Calculated properties

Pb3Sc5 (P63/mcm, no. 193); vdW-DF2; cell volume V (16 atoms): 416.3 Å³; volume per atom: 26.02 Å³
cubic PbCsBr3; PBEsol+D3(BJ); cell volume V (5 atoms): 197.2 Å³
HfCoLa2O6 (P4/mmm, no. 123); PET-OMat-S (machine-learned potential); cell volume V (Z = 1): 132.0 Å³
Hg7Se5Te2 (R3m, no. 160); PBEsol; cell volume V (hexagonal axes, Z = 3): 1285 Å³